rhombohedral LuBi(BO3)2 [R-3] was studied in r2SCAN meta-GGA, where its density ρ equals 6.88 g/cm³, its energy above the convex hull of competing phases equals 11 meV/atom and its cohesive energy of the solid equals 6.25 eV/atom. Within HSE06 hybrid DFT, Dy2O2Te [I4/mmm] (remark: 4f levels left out) is found to have a theoretical smallest direct gap of 3.00 eV. rhombohedral Pt2Sn3Te3 [R-3] was studied in r2SCAN meta-GGA, where its density ρ equals 8.52 g/cm³, its energy above the convex hull of competing phases equals 119 meV/atom, its cohesive energy of the solid equals 3.87 eV/atom and its Fermi-level density of states equals 0.51 per eV per atom. orthorhombic BaLuBiS4 [Pnma] was studied in DFT (PBEsol), where its E_form equals -1.55 eV/atom. Within PET-OMAD-S (machine-learned potential), antiperovskite Sc3InC is found to have a bulk modulus B0 of 99 GPa. trigonal Mg3Sb2 (+3% (0001) biaxial strain, out-of-plane dimension fixed) was studied in SevenNet-l3i5+D3(BJ) (machine-learned potential), where its strain energy per atom equals 14.34 meV/atom and its average of the two in-plane principal stresses (tension taken as positive) equals 2.781 GPa. In the lab, SnS (Pnma) shows an electron mass of 0.45 m_e (density-of-states, approximate). In the lab, SnS (orthorhombic, Pnma) shows a hole mass of 0.95 m_e (density-of-states). SnS [P21/m] was studied in r2SCAN meta-GGA, where its electron DOS mass equals 0.29 m_0, its m*e along the lightest axis equals 0.18 m_0, its m*e along the heaviest axis equals 0.21 m_0, its energy separation to the next conduction band at the CBM equals 0.53 eV, its hole density-of-states effective mass equals 0.54 m_0 and its hole effective mass in the lightest direction equals 0.10 m_0. Within r²SCAN+rVV10, Ti2NbIn [Fm-3m] is found to have a maximum local magnetic moment of 0.52 μB, a magnetization of 0.00 T, a magnitude of the spin polarization at the Fermi level of 0.0 % and an energy of the lowest non-ferromagnetic order relative to the ferromagnetic state of -4 meV per magnetic atom.